| Formula | Space group | Method | Remark | Result |
|---|---|---|---|---|
| H2 I2 N1 P1 | Cm, monoclinic | rev-vdW-DF2 | - | total spin moment per formula unit 0.00 μB |
| Na4ZnBeO4 | I222 | r²SCAN | - | magnetic moment per formula unit 0.00 μB |
| Mn1 Pd2 | Pnma, orthorhombic | r²SCAN | - | total spin moment per formula unit 0.00 μB |
| Sc3Nb2Fe8Zn2 | I-4 | r²SCAN | - | total spin moment 13.40 μB per formula unit |
| Br1 Cl2 V1 | C2/m, monoclinic | PBE | - | net magnetic moment 2.0 μB/formula unit |
| Ba3 S2 Te1 | Pnma, orthorhombic | r²SCAN | - | magnetic moment 0.00 μB/formula unit |
| Sr2LaAlO5 | P21/c | HSE06 | - | net magnetic moment per f.u. 0.00 Bohr magnetons |
| Al1 Bi1 Ge1 | Cc, monoclinic | r²SCAN | - | total spin moment 0.00 μB per formula unit |
| Cl6 Os1 Pd1 | R3, rhombohedral | r²SCAN | - | total magnetic moment 0.00 μB per formula unit |
| H1 Rb1 S1 | R3m, rhombohedral | r²SCAN | - | magnetic moment per formula unit 0.00 μB |
| O3 Se1 Sr1 | P21/c, monoclinic | PBE | - | net moment 0.00 μB/formula unit |
| Ba1 Ir1 O4 Pt1 S2 | C2, monoclinic | OFR2 | another spin order may be lower | net magnetic moment 2.52 μB per formula unit |
| post-perovskite Fe2O3 | Cmcm, orthorhombic | LDA | other calculations of this phase find no net moment | net magnetic moment 7.17 μB per formula unit |
| Bi1 Ni1 O6 Re1 | P21, monoclinic | r²SCAN+U | - | net moment 0.00 μB/formula unit |
| Cs1 Rb1 | Fm-3m, cubic | PBE | - | net magnetic moment 0.00 μB/formula unit |
| UAuSn | P63/mmc | LDA | other calculations of this phase find no net moment | net moment per formula unit 2.56 μB |
| delta-NiIn | Pm-3m | r²SCAN | - | total spin moment per formula unit 0.00 μB |
| O4 Sr1 Ti3 | C2/m, monoclinic | r²SCAN+U | - | magnetic moment 0.00 μB/formula unit |
| CoAgRu2 | P6/mmm | r²SCAN | another spin order may be lower | magnetic moment 6.50 μB per formula unit |
| Cr3 F14 Na5 | P21/c, monoclinic | r²SCAN+U | the magnetic order is undecided | magnetic moment per formula unit 0.00 μB |
| D019 Ni3In | - | PBEsol+SOC | - | total spin moment per formula unit 0.48 μB |
| F6 Ge1 Zn1 | R3, rhombohedral | HSE06 | - | total spin moment per formula unit 0.00 μB |
| I8 In6 Mg3 Sn1 Te6 | P3m1, trigonal | r²SCAN+rVV10 | - | net magnetic moment 0.00 μB per formula unit |
| Mg3 S5 Sr2 | Pnnm, orthorhombic | r²SCAN | - | total magnetic moment per formula unit 0.00 μB |